tetragonal Mg$_5$PdIn [P4/mmm, no. 123] by rSCAN → cell volume V (Z = 1) 147.1 Å³, volume per atom 21.02 Å³
orthorhombic CaPd$_2$Si$_2$ [Fmmm, no. 69] by DFT-PBE → cell volume V 355.0 Å³, number of atoms in the cell 20
Cu2HgSnSe4 [Pmm2] by DFT-PBEsol → cell volume V (8 atoms) 194.7 Å³
Tl4C3 [R-3m] by DFT (LDA) → cell volume V (hexagonal axes) 384.9 Å³, number of formula units Z 3, volume per atom 18.33 Å³
tetragonal Ba$_3$Zn [P4/mmm, no. 123] by r²SCAN+SOC → cell volume V 197.0 Å³, number of atoms in the cell 4
orthorhombic Ni$_3$Sb [Pmmn, no. 59] by PET-OMAD-S (machine-learned potential) → cell volume V 99.40 Å³, number of atoms in the cell 8
WPtSe4 [P2/m] by rVV10 → cell volume V (Z = 1) 135.6 Å³
Ba3In3Ge20 [Pm-3n] by DFT-r2SCAN → cell volume V 1313 Å³, number of atoms in the cell 52, volume per atom 25.25 Å³